First-principles data

Au$_{2}$CaF$_{12}$ (C2) / r2SCAN and r2SCAN+rVV10 / highest linear electro-optical (Pockels) coefficient 0.82 pm/V / maximum electro-optic figure of merit n³r 3.48 pm/V / maximum n³r/ε with ε along the applied field 0.87 pm/V
Nb4ZnSi (P4/mcc) / r2SCAN / modulus of rigidity (G) 107 GPa / Young's modulus E 269 GPa / Poisson's ratio ν 0.26 / crystal density 7.80 g/cm3 / bulk modulus of elasticity 185 GPa / universal elastic anisotropy (A$_{U}$) 0.14